Compound; Symmetry; Theory; Remark; Enthalpy of mixing ΔH_mix from the Fm-3m end members MgO and CuO [meV atom⁻¹]
MgCuO2; P4/mmm, tetragonal; r²SCAN+D3(BJ); doubtful: it includes the strain energy of another functional's geometry; -27.36